First-principles data

V3Mo3Sn2 (No. 148), (2,2) superlattice; r²SCAN; mean density of states in a window of roughly ±0.4 eV centred on E_F 0.546 states/eV per atom
PdAuZnAl (No. 99); r²SCAN; Pd 4d contribution to N(E_F) in states per eV per Pd atom 0.17; Au 5d contribution to N(E_F) in states per eV per Au atom 0.071; Zn 3d contribution to N(E_F) in states per eV per Zn atom 0.006; Al 3p contribution to N(E_F) in states per eV per Al atom 0.29
SrNi3Cu9 (No. 12); r²SCAN; E_form 0.01 eV/atom
junction between In0.3125Ga0.6875As0.3125Sb0.6875 and GaSb, pseudomorphic on GaSb(001); HSE06 with spin–orbit coupling; VBM of In0.3125Ga0.6875As0.3125Sb0.6875 relative to GaSb -0.100 eV; calculated band gap E_g of GaSb 0.589 eV
CrNbN2 (No. 8); MACE-MPA-0 (machine-learned potential); K_0 255 GPa
TaNb3Co2Ni2 (I4mm), 1 + 1 superlattice; HISS; volume per atom 14.1 Å³ per atom
Ca6Bi2AsP (P21/c); r2SCAN+rVV10; r.m.s. amplitude of vibration of calcium parallel to the a axis at 298 K 0.137 Å; b-axis RMS displacement of Ca at 298 K 0.129 Å; 298 K rms displacement ⟨u_c²⟩^(1/2) of calcium atoms 0.138 Å; r.m.s. amplitude of vibration of bismuth parallel to the a axis at 298 K 0.131 Å; b-axis RMS displacement of Bi at 298 K 0.119 Å; 298 K rms displacement ⟨u_c²⟩^(1/2) of bismuth atoms 0.132 Å
Mg2ZnN2 (I4/mmm), Mg vacancy; r2SCAN with HSE06 band edges; ZPL (e⁻ capture at q = +2) 0.89 eV; relaxation energy for electron capture in charge state +2 0.59 eV
Fe4ZrSi3 (P4/mmm); r2SCAN-L; volume per atom 11.6 Å³ per atom
WMn2 (P63/mmc), Fe substituting for Mn (site 1 of 2), 1 in 24; BLYP; mean density of states in a window of roughly ±0.4 eV centred on E_F 1.232 states/eV per atom
RuIr3 (I4/mmm); PET-MAD-S 1.6 (machine-learned potential); E_form -0.02 eV/atom
Fm-3m PbTe(111) on C2/c Ta2O5(110); r2SCAN+rVV10; work of interfacial separation 0.67 J/m^2; shortest interfacial contact distance 2.36 Å; interface dipole potential -0.35 eV
BaY2MgO5 (No. 71), holes; r2SCAN with spin–orbit coupling; maximum S²σ/τ at 300 K 30 ×10¹⁰ W/(m K² s); maximum S²σ/τ at 600 K 48 ×10¹⁰ W/(m K² s); maximum S²σ/τ at 900 K 56 ×10¹⁰ W/(m K² s)
SrPdIn5 (P4/mmm); r²SCAN; K_0 53 GPa
BaPdGe2 (No. 63); r2SCAN+rVV10; total magnetic moment per atom 0.00 Bohr magnetons per atom
RbZn(HSeO3)2Cl (No. 13); r2SCAN shifted to the HSE06 gap; refractive index in the long-wavelength limit 1.71; electronic part of the relative permittivity (ε_el) 2.91; real refractive index (589 nm) 1.73; birefringence in the long-wavelength limit 0.065; birefringence at 589 nm 0.070; V-number 43
C36H30Cl4O2P2Ti (P-1); r2SCAN+rVV10; calculated minimum direct band gap 2.67 eV
Pt6CuSb (No. 225); HSE; K_0 230 GPa
TiTa2Si2 (No. 127); r²SCAN; wavelength of the dip in reflectivity 440 nm; reflectivity at the dip 43 %
Li4PuO4 (No. 12); r2SCAN+U; Pu spin moment magnitude (with SOC) 3.31 μB
Rb2SbBrCl6 (No. 2); r2SCAN with spin–orbit coupling; spin splitting ΔE_VB 0.00 meV; linear-in-k valence-band spin-splitting parameter 0.00 eV Å; spin-splitting energy ΔE (CB) 0.00 meV; linear spin-splitting coefficient of the conduction band 0.00 eV Å
Sr2Au7Bi (No. 115); r²SCAN; 5d-projected electron count per Au site in the occupied bands 9.8; normalized first moment of the occupied Au 5d projected density of states about E_F -4.37 eV; 6s-projected electron count per Bi site in the occupied bands 1.9; normalized first moment of the occupied Bi 6s projected density of states about E_F -11.04 eV; 6p-projected electron count per Bi site in the occupied bands 3.6; normalized first moment of the occupied Bi 6p projected density of states about E_F -3.31 eV
K6CoS4 (No. 186), T = 300 K; r2SCAN+rVV10; median mean free path Λ of thermal energy carriers 28 nm; thermal-conductivity-weighted median phonon group velocity 2.2 km s⁻¹; median lifetime of heat-carrying phonons 12 ps
Rb2LiGaSb2 (No. 72); r2SCAN+rVV10; E_hull 0.0 meV per atom; atomization energy per atom 2.59 eV/atom; D_calc 4.28 g/cm^3; SOC-corrected formation energy -0.603 eV/atom